DFT results

GAM run on LaIrNi in P-6m2 finished: conventional cell volume = 63.20 Å³, number of formula units Z = 1
DFT (r2SCAN) run on tetragonal LaSm2Nb3O12 in I4_1/amd finished: unit cell volume = 1132 Å³, number of atoms in the cell = 72
DFT (r2SCAN) run on LaLuAl2O6 in P4/mmm finished: unit cell volume (10 atoms) = 103.1 Å³
PET-OMat-S (machine-learned potential) run on monoclinic Hg3TeS2 in C2 finished: unit cell volume (Z = 4) = 744.5 Å³
MS2 run on orthorhombic Pd6SiAs in Pmc2_1 finished: unit cell volume = 236.0 Å³, number of formula units Z = 2
DFT (r2SCAN) run on hexagonal strontium zinc oxysulfide (SrZnOS) in P6_3mc finished: cell volume V (Z = 2) = 153.4 Å³
DFT (PBE) run on monoclinic Ta3VS10 in Cm finished: volume of the unit cell = 708.3 Å³, number of formula units Z = 2
r²SCAN+rVV10 run on Cs6Au2OCl2 in C2/m finished: cell volume (22 atoms) = 944.2 Å³, volume per atom = 42.92 Å³
DFT (PBEsol) run on tetragonal GdScGe in I4/mmm finished: volume of the unit cell = 273.4 Å³, number of formula units Z = 4, volume per atom = 22.78 Å³
r²SCAN+U run on orthorhombic Cs2MnO3 in Imma finished: conventional cell volume = 504.2 Å³, number of atoms in the cell = 24
hybrid DFT (HSE06) run on PtZn3 in Pmm2 finished: cell volume V (4 atoms) = 57.77 Å³
r²SCAN+rVV10 run on YAlAs2 in P4/mmm finished: unit cell volume (Z = 1) = 88.60 Å³
DFT (PBE) run on Ni9Ga in Amm2 finished: unit cell volume (20 atoms) = 223.0 Å³, volume per atom = 11.15 Å³
DFT (r2SCAN) run on CeZr11O24 in Cm finished: unit cell volume = 826.6 Å³, number of atoms in the cell = 72
DFT (r2SCAN) run on tetragonal Ca2Pt4Ge3As in P-4m2 finished: cell volume V = 190.2 Å³, number of atoms in the cell = 10
PET-OMat-S (machine-learned potential) run on Fe3Al2Sn in P-3m1 finished: unit cell volume = 77.81 Å³, number of atoms in the cell = 6